DFT results

Crystal; Space group; System; Theory; Remark; Defect formation energy [eV]
Na3AlAs2; Ibam, #72; neutral vacant As site (Va_As), 48 atoms per supercell, pure elements as reference; DFT-PBEsol; -; 2.64
γ2-AuZn3; -; neutral vacant Zn site (Va_Zn), Zn-rich chemical potentials; DFT (r2SCAN); -; 0.24
Ag3PSe4; Pmn2_1, #31; neutral vacant Se site (Va_Se), lattice site 2a (0 0.81 0.07), μ_Se at the Se-rich limit; DFT (r2SCAN); -; 1.03
MgLa2Y; C2/m, #12; neutral vacant Y site (Va_Y), 32 atoms per supercell, pure elements as reference; r²SCAN+SOC; doubtful: it includes the strain energy of another functional's geometry; 1.66
CaPtPb2O6; Cmmm; neutral Ca-on-Pb antisite, 30-atom cell, from the pure elements; vdW-DF2; doubtful: it includes the strain energy of another functional's geometry; -4.01
BaRh2B2; I4/mmm, #139; neutral interstitial H atom (H_i), 25 atoms per supercell, pure elements as reference; SevenNet-l3i5 (machine-learned potential); -; -0.33
3R-silver indium oxide; -; neutral vacant O site (Va_O), O-rich chemical potentials; DFT (r2SCAN); -; 3.48
Cu2MgGeTe4; I-42m, #121; neutral vacant Te site (Va_Te), Te-rich chemical potentials; DFT (r2SCAN); -; 1.99
Mg12AuIn3; P4/mmm, #123; neutral Au on the Mg site (Au_Mg) (site 2 of 5), 32 atoms per supercell, pure elements as reference; OFR2; doubtful: it includes the strain energy of another functional's geometry; -0.61
Li2Mg11Cd4Ge2Te18; C222, #21; neutral vacant Cd site (Va_Cd), Cd-rich chemical potentials; DFT (r2SCAN); -; 1.52
HfZr3P4; P3m1, #156; neutral vacant P site (Va_P) (site 3 of 4), 32 atoms per supercell, pure elements as reference; PET-MAD-S 1.6 (machine-learned potential); -; 3.84
Ag2In2GeSe6; Cc, #9; neutral vacant Ag site (Va_Ag) (site 1 of 2), 44 atoms per supercell, pure elements as reference; DFT-PBEsol; -; 0.78